Simulation summary

Calculations on Sn₂Pt₃CoU₄ (Amm2) with rVV10 (remark: doubtful) yield a net magnetic moment of 0.77 μB per atom. With r²SCAN+rVV10, we obtain for PuPaTl₂Se₄ (P2/m) a net magnetic moment of 0.00 μB per atom. Calculations on In₆RhBa (P4/mmm) with r2SCAN yield an absorption of a small sphere in water (400 to 700 nm) of 16 μm²/μm³ and an absorption of a small sphere in water (700 to 1350 nm) of 6.0 μm²/μm³. With r2SCAN, we obtain for Sc₂SbTe (P6₃/mmc) a net magnetic moment of 0.00 μB per atom. Calculations on a Hᵢ center in 2H-MoS₂ (P6₃/mmc) with HSE06 yield a zero phonon line (hole capture at charge 0) of 1.01 eV and a relaxation energy (hole capture at charge 0) of 0.66 eV. Calculations on IrPtO₄ (P2/m) with HSE06 yield a theoretical band gap of 0.65 eV. With PET-OMAD-S (machine-learned potential), we obtain for Mg6Pd2Zn (P-3m1) an elastic constant C44 of 18.32 GPa, a Poisson's ratio (Hill average) of 0.336, a longitudinal speed of sound in a polycrystal of 4.604 km/s, a transverse speed of sound in a polycrystal of 2.288 km/s and an elastic Debye temperature of 294.2 K. Calculations on InRh₆Zr₅ (Immm) with r2SCAN yield a field gradient Vzz (In) of -3.71 ×10²¹ V/m², a field gradient's asymmetry (In) of 0.18, a quadrupole coupling size (In) of 69.3 MHz and a highest NQR line (In) of 11.5 MHz.